{"formula": "film of crystalline RuTi on a-HfO2, with 7 interfacial O atoms per nm²", "xc": "r2SCAN with HSE06 band edges", "remark": "a learned potential made the glass; doubtful", "p-type Schottky barrier [eV]": 3.783}
{"formula": "film of MgZr on a-ZrO2", "xc": "r2SCAN with HSE06 band edges", "remark": "a learned potential made the glass; doubtful", "p-type Schottky barrier [eV]": 4.286}